DFT results

AgGa3 (P4/mmm, No. 123); r²SCAN; unit cell volume 69.56 Å³; number of formula units Z 1
BeCdSe2Te2Zn2 (Cmm2, No. 35); GGA-PBE; volume of the conventional unit cell 419.4 Å³; number of formula units Z 2
Li6MgZn (P4/mmm, No. 123); PET-OMAD-S (machine-learned potential); unit cell volume 142.7 Å³; number of atoms in the cell 8
beta-gallium(II) selenide; vdW-DF-C09; conventional cell volume (Z = 4) 195.4 Å³; volume per atom 24.43 Å³
rock-salt TaC (Fm-3m); GGA-PBE; volume of the unit cell (8 atoms) 89.67 Å³; volume per atom 11.21 Å³
GaLaPd (P-6m2, No. 187); BEEF-vdW; unit cell volume 70.49 Å³; number of atoms in the cell 3
Ta5Nb4 (Fmmm); PET-OMAD-S (machine-learned potential); conventional cell volume 634.3 Å³; number of atoms in the cell 36
CaO4Rh2 (Pnma, No. 62); r²SCAN; unit-cell volume (Z = 4) 303.0 Å³; volume per atom 10.82 Å³
monoclinic hafnium dioxide; SevenNet-l3i5 (machine-learned potential); cell volume V (Z = 4) 140.3 Å³; volume per atom 11.69 Å³
FeN3Sr3 (P6_3/m, No. 176); LDA; unit cell volume (Z = 2) 248.3 Å³
FeMgO2 (C2/m, No. 12); r²SCAN+U; cell volume (8 atoms) 78.88 Å³; volume per atom 9.860 Å³
PI3 (P31m); rev-vdW-DF2; cell volume V 175.4 Å³; number of formula units Z 1
As2Ga4PSb (P3m1, No. 156); r²SCAN; conventional cell volume (8 atoms) 188.6 Å³
Cs2KAlAs2 (Immm); r²SCAN+rVV10; conventional cell volume 949.2 Å³; number of atoms in the cell 24
AsS2Sb2 (C2/m, No. 12); rev-vdW-DF2; unit cell volume 484.8 Å³; number of formula units Z 4; volume per atom 24.24 Å³
InGa3As4 (Amm2); GFN1-xTB (tight binding); unit cell volume 389.2 Å³; number of formula units Z 2
K2Te2Zn (Ibam, No. 72); PET-OMAD-S (machine-learned potential); unit cell volume 693.0 Å³; number of formula units Z 4
AuCuPd (P4/mmm, No. 123); r²SCAN; cell volume V (Z = 2) 87.66 Å³
gadolinium orthoarsenate (Cmcm, No. 63); r²SCAN+rVV10; unit cell volume (Z = 4) 320.6 Å³; volume per atom 13.36 Å³
silver antimonate (C2/m, No. 12); optB88-vdW; cell volume 289.4 Å³; number of atoms in the cell 20
Co4Ge4V3Zr (Pm, No. 6); MACE-MPA-0 (machine-learned potential); conventional cell volume (12 atoms) 163.9 Å³; volume per atom 13.66 Å³
SSeZr (P3m1, No. 156); GFN1-xTB (tight binding) (remark: doubtful: it relaxed to a cell whose proportions differ from the given one's by over 8%); volume of the conventional unit cell 68.93 Å³; number of atoms in the cell 3; volume per atom 22.98 Å³
I6In2NaU (R3, No. 146); r²SCAN+U; volume of the conventional unit cell (hexagonal axes, Z = 3) 1353 Å³
S2SeSn4Te (C2/m, No. 12); r²SCAN; unit-cell volume 432.5 Å³; number of formula units Z 2